Computed values

1. Er₃CuAl₃Sn₂ [P6̄2m]: DFT-r2SCAN (remark: 4f moments left out) net moment 0.00 μB/formula unit
2. LaTl₂ [Cmmm]: DFT-r2SCAN net moment 0.00 μB/formula unit
3. LiYMn₃O₈ [P3m1]: DFT-r2SCAN (remark: another spin order may be lower) net moment 9.00 μB/formula unit
4. Nb₁₄VMo [P4/mmm]: DFT-r2SCAN net moment 0.00 μB/formula unit
5. MnMoCl₄ [P422]: r2SCAN+U net moment 0.00 μB/formula unit
6. CsTlO₂ [R3̄m]: r2SCANh net moment 0.00 μB/formula unit
7. Sr3GaN3 [P63/m]: DFT-HSE06 net moment 0.00 μB/formula unit
8. Gd₃ReO₇ [Cmcm]: DFT-r2SCAN net moment 0.00 μB/formula unit
9. Cu₂ZnGeTe₂S₂ [P1]: DFT-HSE06 net moment 0.00 μB/formula unit
10. La₂ZnO₂Cl₄ [P4̄m2]: r2SCAN+rVV10 net moment 0.00 μB/formula unit
11. Mg(OH)F [Pnma]: DFT-r2SCAN net moment 0.00 μB/formula unit
12. Sr₂IrInO₆ [C2/m]: MGGAC (remark: other calculations of this phase find no net moment) net moment 2.01 μB/formula unit
13. InVO₃ [P6₃mc]: r2SCAN+U (remark: the magnetic order is undecided) net moment 2.0 μB/formula unit
14. MgCoRuSn [F4̄3m]: DFT-r2SCAN net moment 0.00 μB/formula unit
15. W₁₅MnB₁₆ [C2]: DFT-r2SCAN net moment 0.00 μB/formula unit
16. AlSb2S4Br [C2/m]: r2SCAN+rVV10 net moment 0.00 μB/formula unit
17. NH4CuF3 [Fdd2]: r2SCAN+rVV10 net moment 0.00 μB/formula unit
18. Mn₅(SO₄)₆ [P1̄]: DFT-r2SCAN net moment 13.00 μB/formula unit
19. CrNiAs [Pnma]: DFT-r2SCAN net moment 3.1 μB/formula unit
20. SrAg₄In₈ [I4/mmm]: DFT-r2SCAN net moment 0.00 μB/formula unit
21. NbMoSi₄C₆ [P3m1]: DFT-r2SCAN (remark: another spin order may be lower) net moment 0.64 μB/formula unit
22. Bi2Al4O9 [Pbam]: DFT-HSE06 net moment 0.00 μB/formula unit
23. IrO₃ [R3̄c]: DFT-r2SCAN net moment 0.00 μB/formula unit
24. Mn₂Ga₂Ge [P3̄m1]: DFT-HSE06 (remark: another spin order may be lower) net moment 7.81 μB/formula unit